Simulation summary

Pb2CGe (Pmn21) was studied in PET-MAD-S 1.6 (machine-learned potential), where its unit cell volume equals 198.1 Å³, its number of atoms in the cell equals 8 and its volume per atom equals 24.76 Å³.
SnHgK2Te4 (I-42m) was studied in r2SCAN+rVV10, where its unit cell volume equals 540.0 Å³ and its number of atoms in the cell equals 16.